Q: What does DFT-r2SCAN give for GaAl7N8 (space group Cm)?
A: The formation energy is -1.51 eV/atom.

Task: estimate the SevenNet-0 (machine-learned potential) result for FeRhCoGa (space group F-43m).
Answer: formation energy -0.33 eV/atom